Computed values

formula, symmetry, method, remark, total magnetic moment per formula unit [μB]
CdTiO₃, Pmc2₁, r2SCANh, -, 0.00
La₃Si, Pnma, DFT-PBEsol, -, 0.00
CaCoOS, Cmcm, AM05, another spin order may be lower, 2.56
MgHfPt₂Bi₂, I4̄2d, DFT (r2SCAN), -, 0.00
YIr₃B₂, P6/mmm, DFT (r2SCAN), -, 0.00
Be4Te3Se, P-4m2, r2SCAN+rVV10, -, 0.00
V₆NiPd, Pm3̄, DFT (r2SCAN), -, 0.00
Sc₃SiTe₂, C2/m, DFT (r2SCAN), -, 0.00
Mn₂Ru, Pnma, DFT (r2SCAN), -, 0.00
NbNiP₂, P3̄m1, r2SCAN+rVV10, -, 0.00
Rb₅Gd₂Sc₃O₁₀, P2/c, r2SCAN+rVV10, the magnetic order is undecided, 0.00
B2 FeRh, Pm3̄m, DFT (r2SCAN), -, 4.39
TiTaZn₂, P4/mmm, DFT (r2SCAN), -, 0.9
MnCo₂Ge₂, P3̄m1, DFT (r2SCAN), -, 0.00
SrPdCd₂, Cmcm, DFT (r2SCAN), -, 0.00
Rb₂Ag₂Ni(CN)₄, C2/m, DFT (r2SCAN), -, 0.00